## SrMgSnP<sub>2</sub>O<sub>8</sub> [P-1, #2], calculated at 300 K
r2SCAN results
lattice thermal conductivity κ<sub>L</sub> in the a direction: 1.2 W/m·K
κ<sub>L</sub>,b: 1.4 W/m·K
lattice thermal conductivity along [001]: 1.2 W/m·K